First-principles data

1. H2O6P2Zr [P-3, No. 147]: r²SCAN+rVV10 mean phonon frequency (Zr) 228 cm-1, mean phonon frequency (H) 1469 cm-1, mean phonon frequency (P) 601 cm-1, mean phonon frequency (O) 477 cm-1
2. GaTeF [Pnnm]: r²SCAN+rVV10 mean phonon frequency (Ga) 183 cm-1, mean phonon frequency (Te) 116 cm-1, mean phonon frequency (F) 249 cm-1
3. orthorhombic O12W3Y2: r2SCAN mean phonon frequency (Y) 190 cm-1, mean phonon frequency (W) 202 cm-1, mean phonon frequency (O) 436 cm-1
4. CuF6Ru [P-1, No. 2]: r2SCAN mean phonon frequency 296 cm-1, Debye temperature of the mean phonon frequency 568 K, widest phonon gap 52 cm-1, zero point energy 55.0 meV/atom, isochoric specific heat at 298 K 0.589 J/(g K)
5. Al2GeLa2S8 [Cmc2_1, No. 36]: r2SCAN mean phonon frequency (La) 96 cm-1, mean phonon frequency (Al) 342 cm-1, mean phonon frequency (Ge) 209 cm-1, mean phonon frequency (S) 241 cm-1
6. ErCu3Fe4O12 [Im-3]: r²SCAN+U mean phonon frequency (Er) 78 cm-1, mean phonon frequency (Cu) 270 cm-1, mean phonon frequency (Fe) 255 cm-1, mean phonon frequency (O) 443 cm-1
7. low-temperature La2O6W: r2SCAN mean phonon frequency (La) 129 cm-1, mean phonon frequency (W) 190 cm-1, mean phonon frequency (O) 416 cm-1